Simulation summary

r2SCAN-L run on rhombohedral Sc3Sb2 in R-3m finished: volume of the unit cell (hexagonal axes, 30 atoms) = 770.1 Å³
r2SCAN run on tetragonal In5SiS4 in I4/m finished: volume of the unit cell (Z = 2) = 443.3 Å³
WC run on zinc-blende GaAs in F-43m finished: volume of the unit cell (Z = 4) = 184.1 Å³
r2SCAN run on B2 ZrCo finished: volume of the unit cell (Z = 1) = 33.06 Å³
r2SCAN+rVV10 run on monoclinic NaTl(SO4)2 in C2/m finished: volume of the unit cell (Z = 2) = 314.4 Å³, volume per atom = 13.10 Å³
r2SCAN run on Cu2SnS3 in Fdd2 finished: volume of the unit cell = 1918 Å³, number of atoms in the cell = 96, volume per atom = 19.98 Å³
PBE run on trigonal InAl2P3 in P3m1 finished: volume of the unit cell = 135.6 Å³, number of atoms in the cell = 6
PBEsol run on cubic MgVIr2 in Fm-3m finished: volume of the unit cell = 222.4 Å³, number of atoms in the cell = 16
r2SCAN run on cubic Cs2RbRhCl6 in Fm-3m finished: volume of the unit cell = 1273 Å³, number of atoms in the cell = 40
r2SCAN run on trigonal Fe2Co3Ga in P-3m1 finished: volume of the unit cell = 68.58 Å³, number of formula units Z = 1
r2SCAN run on IrBiS in P213 finished: volume of the unit cell = 236.6 Å³, number of formula units Z = 4
r2SCAN run on cubic Ni3Al in Fm-3m finished: volume of the unit cell (16 atoms) = 176.0 Å³
PBEsol run on tetragonal PoAlGaS4 in I-4 finished: volume of the unit cell = 325.7 Å³, number of formula units Z = 2
revPBE+D3 run on tetragonal TlGaTe2 in I4/mcm finished: volume of the unit cell (Z = 4) = 469.9 Å³
PET-OMat-S (machine-learned potential) run on nickeline (NiAs) finished: volume of the unit cell = 57.48 Å³, number of formula units Z = 2
r2SCAN run on orthorhombic Al7N3As3Sb in Imm2 finished: volume of the unit cell (Z = 2) = 478.1 Å³, volume per atom = 17.07 Å³
GFN1-xTB (tight binding) run on hexagonal TaW2MoSe8 in P-6m2 finished: volume of the unit cell (Z = 1) = 227.9 Å³
r2SCAN run on monoclinic NaLiZnSe2 in Cm finished: volume of the unit cell = 208.9 Å³, number of formula units Z = 2, volume per atom = 20.89 Å³
r2SCAN run on orthorhombic MgPtPdSi in Pmmm finished: volume of the unit cell = 57.88 Å³, number of formula units Z = 1
r2SCAN run on rhombohedral BiMgO3 in R3 finished: volume of the unit cell (hexagonal axes) = 378.0 Å³, number of formula units Z = 6
r2SCAN run on monoclinic Ca2Pt2Bi in C2/c finished: volume of the unit cell (Z = 4) = 463.2 Å³, volume per atom = 23.16 Å³
PET-OMat-S (machine-learned potential) run on tetragonal YV2Ge2 in I4/mmm finished: volume of the unit cell = 174.9 Å³, number of atoms in the cell = 10, volume per atom = 17.49 Å³
optB88-vdW run on rhombohedral ZrC in R3m finished: volume of the unit cell (hexagonal axes) = 162.5 Å³, number of atoms in the cell = 12
MACE-MPA-0 (machine-learned potential) run on tetragonal Fe2CoAl in P4/mmm (remark: doubtful: it relaxed to a cell whose proportions differ from the given one's by over 8%) finished: volume of the unit cell = 47.65 Å³, number of atoms in the cell = 4
vdW-DF-cx run on rhombohedral NaAlNBr in R3m finished: volume of the unit cell (hexagonal axes) = 282.5 Å³, number of atoms in the cell = 12
HSE06+D3 run on pyrophyllite dehydroxylate (Al2Si4O11) finished: volume of the unit cell = 222.1 Å³, number of formula units Z = 1, volume per atom = 13.06 Å³
OFR2 run on hexagonal TaTe in P-6m2 finished: volume of the unit cell (2 atoms) = 42.17 Å³
LDA run on cubic NbAu7 in Im-3m finished: volume of the unit cell = 271.0 Å³, number of atoms in the cell = 16, volume per atom = 16.94 Å³
HSE06 run on triclinic SrBi6V4O20 in P-1 finished: volume of the unit cell = 475.5 Å³, number of formula units Z = 1
PET-OMat-S (machine-learned potential) run on L12 Pd3Fe in Pm-3m finished: volume of the unit cell = 58.76 Å³, number of atoms in the cell = 4
r2SCAN run on monoclinic Hf3TiNi4Ga2Bi2 in C2 finished: volume of the unit cell = 428.4 Å³, number of formula units Z = 2, volume per atom = 17.85 Å³
r2SCANh run on Al2VO5 in C2/c finished: volume of the unit cell (Z = 4) = 291.2 Å³